Calculated properties

tetragonal Rb₂BaMgSb₂ in P-4m2 by PET-OMAD-S (machine-learned potential) => lowest ω_opt(Γ) (< 0 if imaginary) 36.13 1/cm
tetragonal Mo₂RuIr₅Al₄ in I4/mmm, under uniaxial strain of -1.6% in the [100] direction by DFT (PBEsol) => lowest ω_opt(Γ) (< 0 if imaginary) 100.8 1/cm
Sc2S2Se in Immm by hybrid DFT (HSE06) => lowest ω_opt(Γ) (< 0 if imaginary) 74.04 1/cm
rhombohedral CaAg₄P₂ in R-3m by DFT (r2SCAN) => lowest ω_opt(Γ) (< 0 if imaginary) 48.40 1/cm